{"compound": "Ta3C2", "space_group": "P-3m1", "method": "r²SCAN", "volume of the unit cell (15 atoms) [Å³]": 191.1}
{"compound": "Y3Fe2Co4Si6", "space_group": "C2/m", "method": "r²SCAN", "cell volume V [Å³]": 439.5, "number of atoms in the cell": 30, "volume per atom [Å³]": 14.65}
{"compound": "trigonal CrBaCsF₆", "space_group": "P3m1", "method": "r2SCAN+U", "unit cell volume [Å³]": 140.8, "number of atoms in the cell": 9}
{"compound": "EuSn2", "space_group": "P-3m1", "method": "HISS", "remark": "doubtful: it relaxed to a cell whose proportions differ from the given one's by over 8%", "volume of the unit cell (3 atoms) [Å³]": 96.00}
{"compound": "trigonal Zr₂SSeTe₂", "space_group": "P3m1", "method": "DFT-LDA", "unit cell volume (6 atoms) [Å³]": 150.0}
{"compound": "tetragonal Co₂CsAs₂", "space_group": "I4/mmm", "method": "GGA-PBEsol", "unit-cell volume (10 atoms) [Å³]": 207.7}
{"compound": "rhombohedral Y₃Sc₅N₈", "space_group": "R3̄m", "method": "HSE", "volume of the unit cell (hexagonal axes) [Å³]": 599.8, "number of formula units Z": 3}
{"compound": "Nb4V2Si5", "space_group": "Ibam", "method": "r²SCAN", "unit cell volume (Z = 4) [Å³]": 642.4}
{"compound": "MgZn2Se3", "space_group": "P-4m2", "method": "GGA-PBEsol", "volume of the unit cell [Å³]": 282.7, "number of atoms in the cell": 12, "volume per atom [Å³]": 23.55}
{"compound": "rhombohedral EuBO₃", "space_group": "R3̄c", "method": "r²SCAN", "volume of the conventional unit cell (hexagonal axes) [Å³]": 379.8, "number of atoms in the cell": 30}
{"compound": "Zn2HfO4", "space_group": "Fd-3m", "method": "GGA-PBEsol", "unit cell volume (56 atoms) [Å³]": 646.8}
{"compound": "monoclinic VB₃O₆", "space_group": "P2₁/m", "method": "r2SCAN+U", "unit cell volume [Å³]": 228.4, "number of formula units Z": 2}
{"compound": "CoGa2S4", "space_group": "I-4", "method": "r²SCAN", "volume of the conventional unit cell (Z = 2) [Å³]": 289.5}
{"compound": "monoclinic SnGaAu₃", "space_group": "P2₁/m", "method": "r²SCAN", "unit-cell volume [Å³]": 202.7, "number of formula units Z": 2}
{"compound": "orthorhombic MoWNb₂Se₈", "space_group": "Imm2", "method": "PBE+D3(BJ)", "conventional cell volume [Å³]": 490.7, "number of formula units Z": 2}
{"compound": "monoclinic Al₅Cu₂Ru₃", "space_group": "P2/m", "method": "r2SCAN+rVV10", "unit cell volume (Z = 1) [Å³]": 130.4}
{"compound": "bütschliite K₂CaC₂O₆", "method": "GGA-PBE", "cell volume (hexagonal axes) [Å³]": 475.9, "number of formula units Z": 3}
{"compound": "cubic HgAuPd₂", "space_group": "Fm3̄m", "method": "GGA-PBEsol", "cell volume (16 atoms) [Å³]": 264.4}
{"compound": "tetragonal Cu₂ZnMnTe₄", "space_group": "P4̄2m", "method": "GGA-PBEsol", "remark": "not the ground state", "cell volume [Å³]": 194.6, "number of formula units Z": 1}
{"compound": "cubic AlCdIrTi", "space_group": "F4̄3m", "method": "rVV10", "conventional cell volume (16 atoms) [Å³]": 260.1}
{"compound": "tetragonal Cu₃Pt₂", "space_group": "P4₂/m", "method": "GGA-PBEsol", "unit cell volume (Z = 2) [Å³]": 129.0, "volume per atom [Å³]": 12.90}
{"compound": "ZrTi2VSi4", "space_group": "Pmmm", "method": "r²SCAN", "cell volume V (8 atoms) [Å³]": 119.1, "volume per atom [Å³]": 14.89}
{"compound": "monoclinic PAt₃O₄", "space_group": "P2/c", "method": "r2SCAN+rVV10", "unit cell volume (Z = 2) [Å³]": 364.2}
{"compound": "B4 MgSe", "method": "r²SCAN", "unit-cell volume [Å³]": 104.8, "number of atoms in the cell": 4}